r2SCAN+SOC predicts that ZrTiV10 (C2/m) has a heat of formation of 0.11 eV/atom.